Simulation summary

According to r2SCAN+rVV10, cubic KMgF3(100)/rhombohedral LaAlO3(01-12) has a minimum distance across the interface d_min of 1.92 angstrom.

At the r2SCAN+rVV10 level, Pmmn Cu3Al(100) on P-3m1 Ho2O2Se(0001) shows a minimum distance across the interface d_min of 1.85 angstrom and an interface dipole potential step ΔV of 1.26 eV.

At the r2SCAN+rVV10 level, Cmcm ScGe(111) on Pnma GdScO3(100), fit 2 shows a minimum distance across the interface d_min of 2.00 angstrom and an interface dipole potential step ΔV of 1.27 eV.

At the r2SCAN+rVV10 level, hexagonal AuSn(10-10)/orthorhombic CaZrO3(010) shows a minimum distance across the interface d_min of 2.17 angstrom and an interface dipole potential step ΔV of 2.60 eV.

According to r2SCAN+rVV10, Ima2 Ba2In2O5(100) on P42/mnm GeO2(110) has a minimum distance across the interface d_min of 1.79 angstrom.

According to r2SCAN+rVV10, P42/mnm MoO2(101) on F-43m AlAs(110) has a minimum distance across the interface d_min of 1.74 angstrom and an interface dipole potential step ΔV of -1.40 eV.

According to r2SCAN+rVV10, Pm-3m ThTe(110) on Cmcm CaSO4(001) has a minimum distance across the interface d_min of 2.66 angstrom and an interface dipole potential step ΔV of -0.108 eV.

According to r2SCAN+rVV10, C2/c BiO2(100) on R-3c LaAlO3(01-12) has a minimum distance across the interface d_min of 1.96 angstrom.

According to r2SCAN+rVV10, C15 YPt2(110)/cuprite Cu2O(110) has a minimum distance across the interface d_min of 2.10 angstrom.

According to r2SCAN+rVV10, marcasite-type NiSb2(101)/cubic Ge(100) has a minimum distance across the interface d_min of 2.44 angstrom and an interface dipole potential step ΔV of 0.227 eV.

At the r2SCAN+rVV10 level, α-Pt2Si(100)/monoclinic Lu2SiO5(11-1) shows a minimum distance across the interface d_min of 1.69 angstrom and an interface dipole potential step ΔV of 1.38 eV.

According to r2SCAN+rVV10, trigonal Ta2C(01-11)/hexagonal K3As(10-10), lattice match 2 has a minimum distance across the interface d_min of 2.66 angstrom and an interface dipole potential step ΔV of 3.02 eV.

According to r2SCAN+rVV10, bcc W(110)/hexagonal WS2(0001) has a minimum distance across the interface d_min of 2.45 angstrom and an interface dipole potential step ΔV of 0.35 eV.

At the r2SCAN+rVV10 level, trigonal SiO2(10-10)/4H SiC(11-20) shows a minimum distance across the interface d_min of 1.65 angstrom.

At the r2SCAN+rVV10 level, cubic HfN(100)/cubic In2O3(100) shows a minimum distance across the interface d_min of 1.86 angstrom.

At the r2SCAN+rVV10 level, bcc Nb(100)/cubic CaO(100) shows a minimum distance across the interface d_min of 2.21 angstrom and an interface dipole potential step ΔV of 2.96 eV.

At the r2SCAN+rVV10 level, trigonal TiSe2(0001)/rhombohedral Bi2Te2S(0001) shows a minimum distance across the interface d_min of 3.53 angstrom and an interface dipole potential step ΔV of 0.369 eV.

At the r2SCAN+rVV10 level, hexagonal NbN(10-12)/trigonal Te(10-10) shows a minimum distance across the interface d_min of 2.72 angstrom and an interface dipole potential step ΔV of -0.36 eV.

According to r2SCAN+rVV10, orthorhombic ScGe(001)/trigonal Pr2O2Se(0001) has a minimum distance across the interface d_min of 1.98 angstrom and an interface dipole potential step ΔV of 0.89 eV.

According to r2SCAN+rVV10, rock-salt NdS(100)/tetragonal Cu2CdSnS4(001) has a minimum distance across the interface d_min of 2.76 angstrom and an interface dipole potential step ΔV of -2.30 eV.

According to r2SCAN+rVV10, rhombohedral Al6Ge5(10-11)/columbite CaNb2O6(100) has a minimum distance across the interface d_min of 1.79 angstrom.

At the r2SCAN+rVV10 level, hexagonal NbAu2(10-10)/orthorhombic Al2TiO5(010) shows a minimum distance across the interface d_min of 2.05 angstrom and an interface dipole potential step ΔV of -0.798 eV.

At the r2SCAN+rVV10 level, body-centered tetragonal In(101)/rhombohedral MoS2(0001) shows a minimum distance across the interface d_min of 3.02 angstrom and an interface dipole potential step ΔV of -0.77 eV.

At the r2SCAN+rVV10 level, Heusler Co2FeSi(111)/hexagonal BN(0001) shows a minimum distance across the interface d_min of 3.41 angstrom and an interface dipole potential step ΔV of 0.54 eV.

According to r2SCAN+rVV10, P63/mmc C(0001) on Fm-3m LiI(100) has a minimum distance across the interface d_min of 3.71 angstrom and an interface dipole potential step ΔV of -0.188 eV.

According to r2SCAN+rVV10, CrB-type TaB(010)/tetragonal PbTiO3(100) has a minimum distance across the interface d_min of 2.00 angstrom and an interface dipole potential step ΔV of 0.94 eV.

At the r2SCAN+rVV10 level, Fm-3m Ca(100) on I-42m Ag2ZnSnS4(001) shows a minimum distance across the interface d_min of 2.72 angstrom and an interface dipole potential step ΔV of -1.07 eV.

According to r2SCAN+rVV10, Pn-3m Cu2O(110) on Pnma LaLuO3(001) has a minimum distance across the interface d_min of 1.80 angstrom.

At the r2SCAN+rVV10 level, bcc Ta(110)/cubic Dy2O3(110) shows a minimum distance across the interface d_min of 2.00 angstrom and an interface dipole potential step ΔV of 3.35 eV.

At the r2SCAN+rVV10 level, orthorhombic IrGe(001)/cubic ZnS(100) shows a minimum distance across the interface d_min of 2.37 angstrom and an interface dipole potential step ΔV of 0.0346 eV.

According to r2SCAN+rVV10, tetragonal NbP(001)/trigonal GeO2(10-11) has a minimum distance across the interface d_min of 2.18 angstrom.

According to r2SCAN+rVV10, hexagonal NiSb(10-11)/tetragonal Cu2CdSiTe4(001) has a minimum distance across the interface d_min of 2.42 angstrom and an interface dipole potential step ΔV of 0.263 eV.